LaMgTl (P$\bar{6}$2m)
functional: r²SCAN
average vacancy-set energy: 1.72 eV